Calculated properties

At the r2SCAN level, monoclinic NbO$_{6}$Sr$_{2}$Tl in P2$_{1}$/c shows an energy separation ΔE to the next valence band of 0.00 eV. According to r²SCAN+rVV10, Cs2TiI4Cl2 in C2/m has an energy separation ΔE to the next valence band of 0.04 eV. According to r²SCAN+rVV10, orthorhombic Cs$_{2}$Se$_{2}$Zn in Ibam has an energy separation ΔE to the next valence band of 0.01 eV. According to r²SCAN+rVV10, monoclinic C$_{4}$H$_{3}$N$_{3}$ in Pc has an energy separation ΔE to the next valence band of 0.00 eV. At the r²SCAN+rVV10 level, rhombohedral I$_{2}$InNa in R3m shows an energy separation ΔE to the next valence band of 1.09 eV. At the r2SCAN level, rhombohedral AlLi$_{4}$Sc$_{3}$Se$_{8}$ in R$\bar{3}$m shows an energy separation ΔE to the next valence band of 0.00 eV. According to r²SCAN+rVV10, monoclinic O$_{2}$Pb$_{2}$RaTe in P2$_{1}$/m has an energy separation ΔE to the next valence band of 0.00 eV. According to r2SCAN, tetragonal NbO$_{8}$Rb$_{3}$ in I$\bar{4}$2m has an energy separation ΔE to the next valence band of 0.06 eV. At the r²SCAN+rVV10 level, monoclinic C$_{15}$H$_{19}$NO$_{3}$ in P2$_{1}$ shows an energy separation ΔE to the next valence band of 0.00 eV. According to r²SCAN+rVV10, orthorhombic KPPbS$_{4}$ in Pnma has an energy separation ΔE to the next valence band of 0.00 eV. According to r²SCAN+rVV10, tetragonal C$_{12}$H$_{10}$CdN$_{2}$O$_{4}$ in I4$_{1}$22 has an energy separation ΔE to the next valence band of 0.08 eV. At the r²SCAN+rVV10 level, monoclinic HoRb$_{3}$Sb$_{2}$Te$_{6}$ in C2/m shows an energy separation ΔE to the next valence band of 0.22 eV. According to r2SCAN, tetragonal Pt$_{5}$Sn$_{5}$Ta$_{4}$ in I$\bar{4}$ has an energy separation ΔE to the next valence band of 0.14 eV. According to r²SCAN+rVV10, Rb4HI2Cl in P2/m has an energy separation ΔE to the next valence band of 0.71 eV. According to r²SCAN+rVV10, monoclinic Cl$_{8}$K$_{2}$Pb in C2/m has an energy separation ΔE to the next valence band of 0.02 eV. According to r2SCAN, rhombohedral CoH$_{6}$Nd in R$\bar{3}$m has an energy separation ΔE to the next valence band of 0.07 eV. According to r2SCAN, rhombohedral Bi$_{2}$O$_{6}$SrTe in R3 has an energy separation ΔE to the next valence band of 0.37 eV. At the r²SCAN+rVV10 level, monoclinic Ag$_{2}$Br$_{3}$Li in Cc shows an energy separation ΔE to the next valence band of 0.03 eV. According to r2SCAN, Na6(PO4)2·H2O in C2/c has an energy separation ΔE to the next valence band of 0.00 eV. At the r²SCAN+rVV10 level, triclinic C$_{11}$H$_{9}$Cl$_{2}$N$_{3}$O in P$\bar{1}$ shows an energy separation ΔE to the next valence band of 0.07 eV. According to r²SCAN+rVV10, tetragonal Ag$_{3}$Hg$_{2}$In$_{3}$Te$_{8}$ in P$\bar{4}$ has an energy separation ΔE to the next valence band of 0.00 eV. At the r2SCAN level, BaSrGeO4 in P21/m shows an energy separation ΔE to the next valence band of 0.16 eV. At the r²SCAN+rVV10 level, rhombohedral Cl$_{6}$HgTl$_{2}$Zr in R3 shows an energy separation ΔE to the next valence band of 0.38 eV. According to r2SCAN, triclinic Mo$_{2}$N$_{7}$Sr$_{5}$ in P$\bar{1}$ has an energy separation ΔE to the next valence band of 1.19 eV. According to r²SCAN+rVV10, C6H3Br3O2 in P212121 has an energy separation ΔE to the next valence band of 0.00 eV. According to r²SCAN+rVV10, C8H9N3S in P21 has an energy separation ΔE to the next valence band of 0.00 eV. According to r²SCAN+rVV10, trigonal RaS$_{3}$Sr$_{2}$ in P$\bar{3}$m1 has an energy separation ΔE to the next valence band of 0.00 eV. At the r²SCAN+rVV10 level, orthorhombic Ba$_{3}$InP$_{3}$ in Pnma shows an energy separation ΔE to the next valence band of 0.00 eV. According to r2SCAN, monoclinic BiLaO$_{6}$Sr$_{2}$ in C2/m has an energy separation ΔE to the next valence band of 0.05 eV. At the r2SCAN level, Cs3TlNp2O9 in P-3m1 shows an energy separation ΔE to the next valence band of 0.40 eV. At the r2SCAN level, orthorhombic Cu$_{2}$S$_{4}$SrTi in I222 shows an energy separation ΔE to the next valence band of 1.51 eV. According to r2SCAN, LaGaO2S in P4mm has an energy separation ΔE to the next valence band of 0.00 eV.